DFT results

CuGaSn2O6 (space group R3) by MACE-MPA-0 (machine-learned potential) => cell volume V (hexagonal axes) 352.7 Å³, number of formula units Z 3
HfCuNi3Zn (space group R3m) by HSE03+SOC => cell volume V (hexagonal axes) 231.8 Å³, number of atoms in the cell 18
GaYN2 (space group P3m1) by PET-OMAD-S (machine-learned potential) => cell volume V 175.0 Å³, number of formula units Z 3
CdZn5S5Se (space group P3m1) by PET-MAD-S 1.6 (machine-learned potential) => cell volume V (Z = 1) 252.1 Å³, volume per atom 21.01 Å³
Cs2NaInBr6 (space group Fm-3m) by r2SCAN+D3(BJ)-ATM => cell volume V (40 atoms) 1367 Å³, volume per atom 34.18 Å³
AuInMoS4 (space group P2) by r2SCAN+rVV10 => cell volume V 1275 Å³, number of formula units Z 8
Ta2W (space group I4/mmm) by r2SCAN => cell volume V 103.7 Å³, number of formula units Z 2
BaSrZr2O6 (space group P4/mmm) by r2SCANh => cell volume V 144.7 Å³, number of atoms in the cell 10
Zn2Cd2O3S (space group P4/mmm) by PBEsol => cell volume V 105.7 Å³, number of formula units Z 1, volume per atom 13.21 Å³
ordered Cd0.6Zn0.4Te (space group I-4m2) by r2SCAN => cell volume V 649.3 Å³, number of atoms in the cell 20
CaMg2CdS4 (space group Pmn2_1) by HSE06 => cell volume V (16 atoms) 404.5 Å³, volume per atom 25.28 Å³
NbVMo2 (space group Fm-3m) by HSE06 => cell volume V 244.5 Å³, number of formula units Z 4, volume per atom 15.28 Å³
TlIn2P3S12 (space group C2) by r2SCAN+rVV10 => cell volume V 873.0 Å³, number of atoms in the cell 36
RbCaRh4P4 (space group P4/mmm) by r2SCAN => cell volume V (Z = 1) 184.3 Å³, volume per atom 18.43 Å³
Mo2GeSn (space group R-3m) by PBEsol => cell volume V (hexagonal axes) 515.7 Å³, number of formula units Z 6
BaHfInGe2 (space group Cmmm) by PET-OMAD-S (machine-learned potential) => cell volume V (20 atoms) 485.2 Å³